First-principles data

Compound & Symmetry & Method & Density of states at the Fermi energy [per eV per atom] \\
\hline
AgPt3La2As4 & No. 115 & r2SCAN meta-GGA & 0.27 \\
Al2Cu2PdRhTi2 & No. 115 & r2SCAN meta-GGA & 0.64 \\
Ca2Pd4CuSb3 & P-4m2 & r2SCAN meta-GGA & 0.44 \\
Sr2IO6 & No. 128 & r2SCAN meta-GGA & 0.12 \\
CuBa2Sb3 & No. 69 & r2SCAN+rVV10 & 0.30 \\
IrLa4PS2 & No. 10 & r2SCAN+rVV10 & 0.75 \\
Pd2Pt3Zn3 & Immm & r2SCAN meta-GGA & 0.37 \\
Ti2FePdCu2Al2 & P-4m2 & r2SCAN meta-GGA & 0.59 \\
AlMo6Ge & No. 200 & r2SCAN meta-GGA & 0.50 \\
MgPtIn & P-62m & r2SCAN meta-GGA & 0.32 \\
ScPdPtGa & F-43m & r2SCAN meta-GGA & 0.45 \\
SnCrSe3 & No. 148 & r2SCAN meta-GGA & 0.39 \\
Ni3CoGe2 & No. 2 & r2SCAN meta-GGA & 0.37 \\
Sc4Mg5Co2 & P2/m & r2SCAN meta-GGA & 0.71 \\
ZrHfCSe & No. 186 & r2SCAN meta-GGA & 0.16 \\
Sn4AuPt & No. 123 & r2SCAN meta-GGA & 0.39 \\
SnAu14Mg & No. 38 & r2SCAN meta-GGA & 0.30 \\
Au6Mg & No. 123 & r2SCAN meta-GGA & 0.28 \\
ScRhCu2 & I4/mmm & r2SCAN meta-GGA & 0.27 \\
Au2Eu3 & No. 148 & r2SCAN meta-GGA & 0.73 \\
Zn2Au2MgSr & No. 164 & r2SCAN meta-GGA & 0.41 \\
Sn7CuZr10 & No. 162 & r2SCAN meta-GGA & 0.56 \\
GaAg2La8 & No. 12 & r2SCAN meta-GGA & 0.90 \\
Ga2AuSc8 & No. 12 & r2SCAN meta-GGA & 0.71 \\